We ran full matrix elements in PBEsol, on HSE06's bands on dirubidium peroxide (Rb2O2) (Immm) and found that its electron mobility from full matrix elements is 19 cm²/(V s).
When Co4MnHf (F-43m) is calculated with DFT-r2SCAN, the states at Fermi level with spin-orbit coupling is 1.04 per eV per atom and the cohesive energy with spin-orbit coupling is 4.89 eV/atom.
We ran rVV10 on ScSn2SbS5 (R3m) and found that its shear modulus (Hill average) is 15.48 GPa, its Young's modulus (Hill average) is 40.32 GPa, its elastic constant C11 is 75.40 GPa, its elastic constant C12 is 30.53 GPa, its elastic constant C13 is 22.77 GPa and its elastic constant C33 is 33.52 GPa.
We ran LAK on AlSc2CSn (P4/mmm) and found that its volume is 17.5 Å³ per atom.
We ran r²SCAN+rVV10 on CeLaTl2Se4 (P2/m) and found that its mean electron mass is 8.20 electron masses.
We ran DFT-r2SCAN on Au3Cu12Pd (P4/mmm) and found that its unscreened plasma energy of free electrons is 6.53 eV, its least unscreened plasma energy over polarisations is 6.31 eV, its plasmonic quality −ε1/ε2 at 633 nm is 1.1, its sunlight absorbed by an opaque piece is 24 %, its daylight through a 10 nm film is 35 % and its width of hyperbolic range is 0.00 eV.
We ran DFT (LDA) on Zn3AuSr (Fmm2) and found that its volume is 19.4 Å³ per atom.
We ran DFT-r2SCAN on In3Pd2Hf3 (P-62m) and found that its shear modulus is 49.9 GPa, its Young's modulus is 132 GPa, its Poisson ratio is 0.32, its density is 11.3 g/cm³, its hydrostatic bulk modulus is 124 GPa and its universal anisotropy index is 0.74.
When Ca2NpMoO6 (P21/c) is calculated with r²SCAN+U, the theoretical band gap is 1.32 eV.
When promethium on the cadmium site in CdCuAgSiSe4 (I-4) (in the growth regime where the defect forms most readily) is calculated with r²SCAN with HSE06 band edges, the formation energy with Fermi level in mid gap is 1.23 eV.
We ran DFT-r2SCAN on Sn6V6Zr (P6/mmm) and found that its nearest neighbours (V–V) is 2.73 Å, its nearest neighbours (V–Sn) is 2.76 Å and its nearest neighbours (Zr–Sn) is 3.02 Å.
When CoFeZr2 (P4/mmm) is calculated with DFT-r2SCAN, the permittivity at 633 nm (ε1) is 7.0 and the permittivity at 633 nm (ε2) is 22.
When PuP (Fm-3m) is measured, the band gap is 0 eV (a metal, no gap). When PuP (Fm-3m) is calculated with DFT-r2SCAN, the theoretical band gap is 0.00 eV.
When GaCsGe28P4 (F-43m) is calculated with DFT-HSE06, the volume is 25.4 Å³ per atom.
When Au3Cu (Pm-3m) is measured, the resistivity is 3.7 μΩ cm (298 K, ordered, phonon part only). We ran DFT-r2SCAN on Au3Cu (Pm-3m) and found that its resistivity at 300 K is 5.0 μΩ cm.
When Y15Si9C (P63mc) is calculated with DFT-r2SCAN (remark: metallic, and in good metals electrons carry most of the heat), the bulk over shear modulus is 1.33, the longitudinal sound speed is 5.78 km/s, the transverse sound speed is 3.54 km/s, the mean sound speed is 3.91 km/s, the Debye temperature is 404 K and the minimum lattice thermal conductivity is 0.86 W/(m K).
When Hg vacancy in HgCd3Te4 (P-4m2) (in the growth that favours it most) is calculated with r²SCAN+rVV10 with HSE06 band edges, the formation energy with Fermi level in mid gap is 1.04 eV.
We ran r²SCAN+D3(BJ)-ATM on PtPd3P2Te6 (P-3m1) and found that its energy of formation is -0.23 eV per atom.
We ran DFT-r2SCAN on Al2Sr3As4 (C2/c) and found that its band edge's slope at 300 K (valence edge at a fixed lattice) is 0.10 meV/K, its band edge's zero point shift (valence edge at a fixed lattice) is 33 meV and its band edge's shift at 300 K (valence edge at a fixed lattice) is 52 meV.
When NH7ZnP2O8 (P2_1/c) is calculated with r²SCAN+rVV10, the electrons per atom (filled shells, N 2p) is 4.2, the band centre from the valence band top (filled shells, N 2p) is -6.73 eV, the electrons per atom (filled shells, H 1s) is 0.4, the band centre from the valence band top (filled shells, H 1s) is -7.06 eV, the electrons per atom (filled shells, Zn 3d) is 9.9 and the band centre from the valence band top (filled shells, Zn 3d) is -3.69 eV.
We ran r²SCAN+U on CoMg4O5 (P-1) and found that its field gradient Vzz (Co) is 10.5 ×10²¹ V/m², its field gradient's asymmetry (Co) is 0.21, its quadrupole coupling size (Co) is 107 MHz and its highest NQR line (Co) is 22.8 MHz.
We ran r²SCAN+rVV10 on Ba2AlCrTe5 (Cmc21) and found that its elastic constant (C11) is 73.7 GPa, its elastic constant (C12) is 19.0 GPa, its elastic constant (C13) is 25.8 GPa, its elastic constant (C22) is 42.3 GPa, its elastic constant (C23) is 26.4 GPa and its elastic constant (C33) is 47.8 GPa.
We ran r²SCAN+rVV10 on TbHI2 (R3m) and found that its energy of formation is -1.42 eV per atom.
When Fr3VCl6·4H2O (Immm) is calculated with r²SCAN+U, the volume is 21.4 Å³ per atom.
We ran DFT-r2SCAN on ZrSrSi2O7 (C2) and found that its strongest infrared line is 936 cm-1, its strongest infrared line's intensity is 2237 km/mol, its total infrared intensity is 10679 km/mol and its highest polar longitudinal frequency is 1087 cm-1.
We ran DFT-HSE06 on FeBe2F6 (C2/c) and found that its sizes of the largest moments within atomic spheres (Fe) is 3.46 μB.
We ran DFT-HSE06 on hydrogen in an interstitial position in CuSrTeF (P4/nmm) (remark: further charges may be stable) and found that its transition level above valence band (+1/-1) is 0.76 eV and its transition level below conduction band (+1/-1) is 1.79 eV.
When wurtzite-kesterite ZnAg2SiS4 is calculated with derived from AMSET without the carriers' screening of phonons (r²SCAN's bands fitted to HSE06's, with spin-orbit coupling), and from the phonons' Boltzmann equation (r²SCAN), the peak figure of merit with holes at 600 K for the lattice scaled from 300 K is 0.475.
When ZnAuZr (Immm) is calculated with DFT-r2SCAN, the states at the Fermi level is 0.46 per eV per atom.
We ran DFT-r2SCAN on Ni8Si2As (Immm) and found that its electrons per atom (filled shells, As 4p) is 3.8 and its band centre from the Fermi level (filled shells, As 4p) is -5.75 eV.
When C18H28MnN6O2S2 (P-1) is calculated with r²SCAN+rVV10, the magnetisation is 0.11 T.
We ran RS-DDH on Al2AgS3I (Cm) and found that its theoretical smallest direct gap is 3.438 eV.